Cu<sub>2</sub>ZnF<sub>8</sub> (No. 14) by r2SCAN meta-GGA → hull distance 94 meV per atom, cohesive energy 3.30 eV per atom, volumetric mass density 4.35 g/cc
Ta2VRu (Fm-3m) by r2SCAN meta-GGA → logarithmic derivative of the magnetic moment with respect to volume 2.85, bulk modulus 232 GPa
amorphous Ge-Se-Te (30 at.% Se and 20 at.% Te, balance Ge) by r2SCAN+rVV10 (remark: a learned potential made the glass) → gravimetric density 5.037 g/cc, E 28.986 GPa, mean coordination number (MCN) 2.993, bond length (mean) 2.559 angstrom, formation energy E<sub>f</sub> -0.042 eV per atom
ThRh<sub>2</sub>In<sub>2</sub> (No. 36) by r2SCAN meta-GGA → total magnetic moment per atom 0.0 μB per atom